Compound	Space group	Functional	Remark	Result
LiTlCl₄	C2/m, No. 12	PET-OMat-S+D3(BJ) (machine-learned potential)	-	unit cell volume (Z = 2) 287.0 Å³
K₃TbBr₆	P2₁/c, No. 14	r2SCAN+rVV10	-	unit cell volume (Z = 2) 692.4 Å³
Ni₉In₂Ga	P4/mmm, No. 123	r2SCAN meta-GGA	-	unit-cell volume (12 atoms) 145.6 Å³
magnesium hexafluorostannate	R3̄, No. 148	DFT (PBEsol)	-	unit cell volume (hexagonal axes) 336.8 Å³; number of formula units Z 3
RhSn	P6₃/mmc, No. 194	DFT (PBE)	-	unit-cell volume (4 atoms) 78.22 Å³; volume per atom 19.56 Å³
MgZn₅Te₆	Pmm2, No. 25	DFT (PBE)	doubtful: the cell isn't fully relaxed	conventional cell volume (12 atoms) 367.3 Å³
YPtP	P6̄m2, No. 187	r2SCAN meta-GGA	-	cell volume V 57.07 Å³; number of atoms in the cell 3
CuBiO₂	P2₁/m, No. 11	MACE-MPA-0+D3(BJ) (machine-learned potential)	-	conventional cell volume (Z = 2) 128.3 Å³; volume per atom 16.04 Å³
PbSn2ZnSe3S	P1	PET-OMat-S (machine-learned potential)	-	unit cell volume (Z = 1) 230.4 Å³
Na₂AgScF₆	Fm3̄m, No. 225	PET-MAD-S 1.6 (machine-learned potential)	-	conventional cell volume (Z = 4) 645.6 Å³
titanium oxybromide	Pmmn, No. 59	PBE0	-	cell volume V 125.7 Å³; number of formula units Z 2; volume per atom 20.95 Å³
MnCo₄Pd	P2/m, No. 10	PET-OMat-S (machine-learned potential)	-	volume of the unit cell (6 atoms) 73.57 Å³; volume per atom 12.26 Å³